Calculated properties

Crystal & Space group & System & Method & Result \\
\hline
trigonal Ti3TaAl2N2 & P3m1 & - & r2SCAN & shear modulus 127 GPa; Young's modulus 308 GPa; Poisson ratio 0.22; density 6.37 g/cm³; hydrostatic bulk modulus 182 GPa; universal anisotropy index 0.06 \\
monoclinic RbInS2 & C2/c & structure relaxed with r2SCAN+rVV10 & mTASK & calculated least direct gap 4.28 eV \\
NaHCl2 & R-3m & - & HSE06 & calculated least direct gap 6.81 eV; calculated band gap with spin-orbit coupling 6.79 eV \\
orthorhombic Rb2AgCl3 & Pnma & - & r2SCAN+rVV10 & energy above hull 0.0 meV/atom; cohesive energy 3.22 eV/atom; density 3.60 g/cm³ \\
Na2CaP2O7 & P-1 & at 300 K & r2SCAN & frequency below which heat is carried (50%) 62 cm-1; frequency below which heat is carried (90%) 256 cm-1 \\
tetragonal Ti3Si & P42/n & at T = 300 K & r2SCAN & frequency below which heat is carried in 100 nm grains (50%) 89 cm-1; frequency below which heat is carried in 100 nm grains (90%) 182 cm-1 \\
triclinic Bi2MnCrO6 & P1 & - & HSE06 & calculated band gap 2.05 eV \\
Ru2RhPt & Pmma & - & r2SCAN & energy of formation -0.01 eV/atom \\
K3USe4 & P2/c & - & r2SCAN+rVV10 & energy above hull 0.0 meV/atom; cohesive energy 3.95 eV/atom; density 4.42 g/cm³; formation energy with spin-orbit coupling -1.517 eV/atom \\
triclinic C22H19NOSe & P1 & - & r2SCAN+rVV10 shifted to the HSE06 gap & refractive index at long wavelengths 1.85; electronic permittivity 3.40; refractive index at 589 nm 1.92; birefringence at long wavelengths 0.157; birefringence at 589 nm 0.142; Abbe number 12 \\
orthorhombic LaYZr2O7 & Imma & conduction electrons & r2SCAN + spin-orbit coupling & Seebeck coefficient at 300 K (doping 1e+18 per cm³) -472 μV/K; Seebeck coefficient at 300 K (doping 1e+19 per cm³) -278 μV/K; Seebeck coefficient at 300 K (doping 1e+20 per cm³) -110 μV/K; Seebeck coefficient at 300 K (doping 1e+21 per cm³) -28 μV/K \\
(100) cubic Ba3Rh4Zn4 surface & I-43m & - & r2SCAN & surface energy 1.12 J/m2 \\
monoclinic In2Se5 & C2/c & - & r2SCAN+rVV10 & electron mass within layers 0.35 m_e; electron density of states mass 0.44 m_e; effective density of conduction states at 300 K 7.4e+18 per cm³; distance to the next conduction band 0.00 eV; hole mass 1.8 m_e; hole mass within layers 1.2 m_e \\
monoclinic Ba8Bi4O17 & Cm & - & r2SCAN & electron density of states mass 2.3 m_e; effective density of conduction states at 300 K 8.6e+19 per cm³; distance to the next conduction band 0.66 eV; hole mass 1.4 m_e; hole density of states mass 1.6 m_e; effective density of valence states at 300 K 5.1e+19 per cm³ \\
rhombohedral Sr4SnTe5 & R-3m & - & SOGGA & volume 34.9 Å³/atom \\
tetragonal La2NiAu3Ga4 & P-4m2 & - & r2SCAN & states at the Fermi level 0.55 per eV per atom \\